Simulation summary

r2SCAN+rVV10 gives Fr2Ca3I8 [C2/m] a calculated smallest direct gap of 4.28 eV, a calculated band gap with SOC of 3.97 eV and a calculated smallest same-k valence-to-conduction gap with SOC of 3.97 eV.
r2SCAN predicts that CsCuRuF6 [C2/c] has a calculated smallest direct gap of 0.37 eV.